Computed values

| Compound | Symmetry | Functional | Result |
|---|---|---|---|
| cesium actinium sulfide (CsAcS2) | No. 166 | r2SCAN | volume of the conventional unit cell (hexagonal axes, Z = 3) 423.4 Å³ |
| Sc2SnSb | Cmcm | optB86b-vdW | volume of the conventional unit cell (Z = 4) 387.4 Å³; volume per atom 24.21 Å³ |
| LaSbAs | No. 187 | PBEsol | volume of the conventional unit cell 79.66 Å³; number of formula units Z 1 |
| CuRuO4 | P21/c | r2SCAN+rVV10 | volume of the conventional unit cell (12 atoms) 120.1 Å³ |
| Zr2B | R3m | vdW-DF3-opt2 | volume of the conventional unit cell (hexagonal axes, 18 atoms) 300.2 Å³; volume per atom 16.68 Å³ |
| Heusler ScPt2Al | - | HSE12s | volume of the conventional unit cell 255.7 Å³; number of formula units Z 4 |
| Sr2BN2Br | No. 166 | r2SCAN | volume of the conventional unit cell (hexagonal axes) 391.0 Å³; number of atoms in the cell 18 |
| CuNb2O6 | P42/mnm | CHGNet 0.3.0 (machine-learned potential) | volume of the conventional unit cell (18 atoms) 213.2 Å³; volume per atom 11.84 Å³ |
| GdMg3N3 | P63/mmc | r2SCAN | volume of the conventional unit cell 187.2 Å³; number of atoms in the cell 14 |
| intermetallic Sr2ErPt4Ga3 | No. 115 | SevenNet-l3i5 (machine-learned potential) | volume of the conventional unit cell 216.6 Å³; number of formula units Z 1 |
| InSnSbSe | No. 160 | r2SCAN+rVV10 | volume of the conventional unit cell (hexagonal axes, Z = 3) 378.6 Å³ |
| intermetallic YFe | No. 63 | r2SCAN | volume of the conventional unit cell 176.5 Å³; number of atoms in the cell 8; volume per atom 22.06 Å³ |
| SbAsBr6 | No. 146 | r2SCAN+D3 | volume of the conventional unit cell (hexagonal axes, Z = 3) 845.8 Å³; volume per atom 35.24 Å³ |
| Y4Se3O4 | Amm2 | PBEsol | volume of the conventional unit cell 385.7 Å³; number of formula units Z 2; volume per atom 17.53 Å³ |
| CoF2 | P42/mnm | PET-OMat-S (machine-learned potential) | volume of the conventional unit cell (6 atoms) 72.69 Å³; volume per atom 12.12 Å³ |
| ScInYN3 | P3m1 | rSCAN | volume of the conventional unit cell 77.11 Å³; number of atoms in the cell 6 |
| Mo2WPt6Cu3 | Cmmm | optPBE-vdW | volume of the conventional unit cell (24 atoms) 356.6 Å³ |
| intermetallic La2IrAg | No. 11 | PBEsol | volume of the conventional unit cell 205.1 Å³; number of atoms in the cell 8 |
| sodium zinc bromide (Na2ZnBr4) | No. 65 | PET-MAD-S 1.6 (machine-learned potential) | volume of the conventional unit cell (14 atoms) 393.2 Å³; volume per atom 28.09 Å³ |
| TaHfW4 | C2/m | PBEsol | volume of the conventional unit cell 200.0 Å³; number of formula units Z 2 |
| PtOS | P3m1 | vdW-DF | volume of the conventional unit cell (3 atoms) 47.01 Å³ |
| intermetallic La2Cu6Ga | No. 164 | r2SCAN | volume of the conventional unit cell 155.3 Å³; number of formula units Z 1 |
| ordered Mg2Zr0.5Ti2.5O8 | No. 8 | r2SCANh | volume of the conventional unit cell (52 atoms) 576.7 Å³ |
| fcc Rn | - | r2SCAN+D4+SOC | volume of the conventional unit cell 265.4 Å³; number of atoms in the cell 4 |
| ThPb | Pm-3m | PET-MAD-S 1.6 (machine-learned potential) | volume of the conventional unit cell (2 atoms) 60.14 Å³; volume per atom 30.07 Å³ |
| BaPd2Cd2 | I4/mmm | r2SCAN | volume of the conventional unit cell (10 atoms) 240.4 Å³ |
| 9R Cu | - | GFN1-xTB (tight binding) | volume of the conventional unit cell (hexagonal axes, 9 atoms) 125.8 Å³ |
| intermetallic Ba3V4Ag3 | No. 65 | r2SCAN | volume of the conventional unit cell 543.4 Å³; number of formula units Z 2 |
| La3In2Ga3O12 | Ia-3d | r2SCAN | volume of the conventional unit cell (Z = 8) 2179 Å³ |
| intermetallic Zr12CuAl3 | No. 123 | r2SCAN | volume of the conventional unit cell 331.2 Å³; number of formula units Z 1 |
| tantalum chromium aluminum carbide (Ta2Cr2AlC3) | No. 194 | PBEsol | volume of the conventional unit cell 179.7 Å³; number of atoms in the cell 16 |
| yttrium titanium ruthenium oxide (YTiRuO6) | No. 163 | r2SCAN | volume of the conventional unit cell (Z = 2) 218.9 Å³; volume per atom 12.16 Å³ |